| Compound | Symmetry | Method | Remark | Result |
|---|---|---|---|---|
| ordered Hf0.5Zr1.5SnC | P3m1 | DFT (r2SCAN) | - | optical reflectivity R at 450 nm 49 %; optical reflectivity R at 550 nm 47 %; optical reflectivity R at 633 nm 47 %; optical reflectivity R at 650 nm 47 % |
| P42/mnm RuO2(100) on Fm-3m PbS(100) | - | r2SCAN+rVV10 | - | shortest nearest-neighbor distance across the interface 2.49 Å; potential step due to the interface dipole 1.27 eV |
| HfTi5C4 | C2/m | DFT (r2SCAN) | - | unscreened Drude plasma frequency ħω_p 2.22 eV; smallest principal Drude plasma energy ħω_p 1.77 eV; lowest plasmon frequency 21.13 eV; absorptance averaged over the solar spectrum in the opaque limit 49 %; T_vis of a 10 nm film 31 %; hyperbolic window width 0.00 eV |
| cubic rubidium auride (110) on top of tetragonal magnesium fluoride (100) | - | r2SCAN+rVV10 | - | work of interfacial separation 0.315 J/m^2; shortest nearest-neighbor distance across the interface 2.73 Å; potential step due to the interface dipole -1.13 eV |
| non-crystalline Co50W50 | - | DFT (r2SCAN) | a learned potential made the glass; some cells are partly ordered | harmonic c_V at 100 K 0.129 kJ/(kg K); harmonic c_V at 150 K 0.163 kJ/(kg K); harmonic c_V at 200 K 0.179 kJ/(kg K); harmonic c_V at 250 K 0.188 kJ/(kg K); harmonic c_V at 300 K 0.193 kJ/(kg K); harmonic c_V at 400 K 0.198 kJ/(kg K) |
| NiTeO4 (010) surface | P21/c | r2SCAN+U | - | specific surface energy 1.16 J/m^2 |
| LaTiNbGe2 | I-4m2 | DFT (r2SCAN) | - | Nb 4d electron count per atom (filled states) 4.4; occupied Nb 4d band centre relative to E_F -1.61 eV; Ge 4s electron count per atom (filled states) 1.3; occupied Ge 4s band centre relative to E_F -8.63 eV; Ge 4p electron count per atom (filled states) 3.0; occupied Ge 4p band centre relative to E_F -2.52 eV |
| Fr2PbBr2Cl2 | I4/mmm | r2SCAN+rVV10 | - | m_e* (∥ ab) 0.28 m0; effective electron mass in the c direction 3.2 m0 |
| MoPd2Au2 | P-3m1 | rev-vdW-DF2 | - | electronic DOS in a window of about ±0.2 eV centered on the Fermi energy 0.804 states/eV per atom |
| Ir6Zn3AlGa2 | Immm | hybrid DFT (HSE06) | - | formation energy from the elements -0.60 eV/atom |
| MgB2C | Cmcm | DFT (r2SCAN) | - | net spin moment 0.00 μB/atom |
| V2In | I4/mmm | DFT (LDA) | - | volume per atom 15.1 Å3/atom |